Simulation summary

Formula  Space group  Method  Polycrystalline shear wave velocity [km s⁻¹]  Debye temperature Θ_D from the average sound velocity [K]
ordered K0.5Na1.5O  Pn-3m  PET-OMAD-S (machine-learned potential)  2.036  270.4